r2SCAN+U gives a (010)-oriented AgFe2Mo3O12 surface (P-1) (O termination above O and AgO) a surface energy of 0.28 J/m2.